Simulation summary

At the r2SCAN+rVV10 level, CaYRh2 (P4/mmm, No. 123) shows a shear modulus of 38 GPa and a Young's modulus of 101 GPa.

At the r2SCAN+U level, BaCoRuO6 (P312, No. 149) shows a shear modulus of 39.9 GPa, a Young's modulus of 106 GPa, a Poisson ratio of 0.33, a density of 5.23 g/cm³, a hydrostatic bulk modulus of 92.8 GPa and a universal anisotropy index of 1.5.

According to r²SCAN, Ca2Cu2Al (C2/c, No. 15) has a shear modulus of 23.8 GPa, a Young's modulus of 62.1 GPa, a Poisson ratio of 0.30, a density of 3.69 g/cm³, a hydrostatic bulk modulus of 52.4 GPa and a universal anisotropy index of 0.50.

At the r²SCAN level, Zr8C2N3 (C2/m, No. 12) shows a shear modulus of 96 GPa and a Young's modulus of 245 GPa.

At the r²SCAN level, alluaudite-type NaCdIn2(PO4)3 shows a shear modulus of 43.4 GPa, a Young's modulus of 113 GPa, a Poisson ratio of 0.30, a density of 4.43 g/cm³, a hydrostatic bulk modulus of 88.7 GPa and a universal anisotropy index of 0.66.

According to r²SCAN, ZnGa2Al3 (P-1) has a shear modulus of 17.2 GPa, a Young's modulus of 48.2 GPa, a Poisson ratio of 0.40, a density of 4.91 g/cm³, a hydrostatic bulk modulus of 77.5 GPa and a universal anisotropy index of 0.22.

At the r²SCAN level, TaVP (Pnma, No. 62) shows a shear modulus of 127 GPa, a Young's modulus of 323 GPa, a Poisson ratio of 0.28, a density of 10.6 g/cm³, a hydrostatic bulk modulus of 241 GPa and a universal anisotropy index of 0.40.

At the r²SCAN level, Ag2ZnGa3 (C2/m, No. 12) shows a shear modulus of 15.8 GPa, a Young's modulus of 44.5 GPa, a Poisson ratio of 0.41, a density of 8.11 g/cm³, a hydrostatic bulk modulus of 79.3 GPa and a universal anisotropy index of 7.1.

At the r²SCAN level, La3Au4Sn2 (C2/m, No. 12) shows a shear modulus of 33.8 GPa, a Young's modulus of 88.6 GPa, a Poisson ratio of 0.31, a density of 10.4 g/cm³, a hydrostatic bulk modulus of 71.7 GPa and a universal anisotropy index of 0.40.

According to r2SCAN+U, CrV2O4 (I4_1/a, No. 88) has a shear modulus of 75.6 GPa, a Young's modulus of 195 GPa, a Poisson ratio of 0.29, a density of 4.85 g/cm³, a hydrostatic bulk modulus of 143 GPa and a universal anisotropy index of 0.55.

At the r2SCAN+rVV10 level, C9H18S2Te (P2_1, No. 4) shows a shear modulus of 5.1 GPa, a Young's modulus of 13.5 GPa, a Poisson ratio of 0.32, a density of 1.85 g/cm³, a hydrostatic bulk modulus of 11.9 GPa and a universal anisotropy index of 1.7.

At the r²SCAN level, CoCuAl3 (C2/m, No. 12) shows a shear modulus of 92 GPa and a Young's modulus of 225 GPa.